First-principles data

formula & space group & system & method & remark & result \\
\hline
orthorhombic Li$_2$GeO$_3$ & Cmc2$_1$ & Li-on-Ge antisite (LiGe) & DD-RSH-CAM & - & (3-/2-) level relative to the valence band maximum 6.53 eV; (3-/2-) level's depth below the conduction band minimum 1.57 eV \\
Ga5As3Se3 & Pmm2 & As on Se's site, site 2h at 0.5 0.35 0.28 & r²SCAN+rVV10 with HSE06 band edges & further charges may be stable & (-/0) level relative to the valence band maximum 0.39 eV; (-/0) level's depth below the conduction band minimum 1.08 eV \\
Ca2LaNbO6 & Pc & Zr on La's site & DD-RSH-CAM & - & (0/+) level relative to the valence band maximum 5.02 eV; (0/+) level's depth below the conduction band minimum 1.39 eV \\
Pr4Ga2O9 & P21/c & Mg on Ga's site, site 4e at 0.15 0.19 0.62 & DD-RSH-CAM & further charges may be stable; 4f levels left out & (+/2+) level relative to the valence band maximum 1.53 eV; (+/2+) level's depth below the conduction band minimum 5.13 eV; (-/+) level relative to the valence band maximum 2.02 eV; (-/+) level's depth below the conduction band minimum 4.65 eV \\
rhombohedral RbYS$_2$ & R$\bar{3}$m & P replacing S (PS) & r²SCAN+rVV10 with HSE06 band edges & - & (2+/3+) level relative to the valence band maximum 0.42 eV; (2+/3+) level's depth below the conduction band minimum 2.85 eV; (+/2+) level relative to the valence band maximum 0.63 eV; (+/2+) level's depth below the conduction band minimum 2.63 eV; (0/+) level relative to the valence band maximum 0.79 eV; (0/+) level's depth below the conduction band minimum 2.48 eV \\
GaAlP2 & I-42d & Co on Ga's site & DFT-HSE06 & - & (-/0) level relative to the valence band maximum 0.37 eV; (-/0) level's depth below the conduction band minimum 1.92 eV \\
CuBSeS & Cc & B vacancy & r²SCAN with HSE06 band edges & - & (-/0) level relative to the valence band maximum 0.30 eV; (-/0) level's depth below the conduction band minimum 2.07 eV; (2-/-) level relative to the valence band maximum 0.68 eV; (2-/-) level's depth below the conduction band minimum 1.69 eV; (3-/2-) level relative to the valence band maximum 0.89 eV; (3-/2-) level's depth below the conduction band minimum 1.48 eV \\
triclinic LiGeSe$_2$ & P$\bar{1}$ & Br replacing Se (BrSe), Wyckoff 2i, at 0.26 0.66 0.07 in direct coordinates & DD-RSH-CAM & - & (-/+) level relative to the valence band maximum 1.78 eV; (-/+) level's depth below the conduction band minimum 0.83 eV \\
orthorhombic CsErZnSe$_3$ & Cmcm & Ba replacing Cs (BaCs) & r²SCAN+rVV10 with HSE06 band edges & 4f levels left out & (-/+) level relative to the valence band maximum 2.71 eV; (-/+) level's depth below the conduction band minimum 0.33 eV \\
tetragonal CdAs$_2$ & I4$_1$22 & Ge replacing As (GeAs) & r²SCAN+rVV10 with HSE06 band edges & - & (-/0) level relative to the valence band maximum 0.08 eV; (-/0) level's depth below the conduction band minimum 0.85 eV \\
monoclinic ZnMo$_2$O$_7$ & P2$_1$ & Co replacing Zn (CoZn) & r²SCAN with HSE06 band edges & - & (-/0) level relative to the valence band maximum 4.17 eV; (-/0) level's depth below the conduction band minimum 0.69 eV \\
PdSeO4 & C2/c & Pd vacancy & DFT-HSE06 & further charges may be stable & (2-/-) level relative to the valence band maximum 1.69 eV; (2-/-) level's depth below the conduction band minimum 1.62 eV \\
orthorhombic Cd$_4$Te$_3$S & Pmn2$_1$ & H in an interstitial position (H$_{i}$) & DD-RSH-CAM & - & (-/+) level relative to the valence band maximum 1.67 eV; (-/+) level's depth below the conduction band minimum 0.39 eV \\
a-Al$_{40}$O$_{60}$ (at.%) & - & Al vacancy (VAl), avg. over sites & DFT-r2SCAN & the same calculation in HSE06 failed its lab check; a learned potential made the glass & (2-/-) level relative to the valence band maximum 1.15 eV; (3-/2-) level relative to the valence band maximum 1.54 eV; (3-/-) level relative to the valence band maximum 1.35 eV \\
cubic Ba$_2$DySbO$_6$ & Fm$\bar{3}$m & H in an interstitial position (H$_{i}$) & r²SCAN with HSE06 band edges & 4f levels left out & (-/+) level relative to the valence band maximum 4.03 eV; (-/+) level's depth below the conduction band minimum 1.60 eV \\
tetragonal SrMgSbF & P4/nmm & Sr vacancy (VSr) & DD-RSH-CAM & - & (-/0) level relative to the valence band maximum 0.03 eV; (-/0) level's depth below the conduction band minimum 1.94 eV; (2-/-) level relative to the valence band maximum 0.13 eV; (2-/-) level's depth below the conduction band minimum 1.85 eV \\